In2NiSe4 in #1
functional: r²SCAN+rVV10
θCW: -83 K

NbTaFeO6 in #102
functional: r²SCAN+U
θCW: -5.9 K

Ga2Co3Mg in #123
functional: r2SCAN
θCW: -822 K

IrMn3Nb2 in #12
functional: r2SCAN
θCW: -1190 K

Ba3Fe2IrO9 in P-3m1
functional: r2SCAN
θCW: -862 K

KSbO3-type Ir3La3O11
functional: r2SCAN
θCW: -27 K

Rb2K2IrO4 in C2/m
functional: r2SCAN
θCW: -11 K

CrCsAs2O7 in #14
functional: r²SCAN+U
θCW: 1.2 K

IrInLaO6 in #163
functional: r2SCAN
θCW: -239 K

CaAgGe2O6 in C2/c
functional: r2SCAN
θCW: 1.3 K

Fe3Al2Si3O12 in Cc
functional: r²SCAN+U
θCW: -11 K

InScMnSe3 in #11
functional: r2SCAN
θCW: -1100 K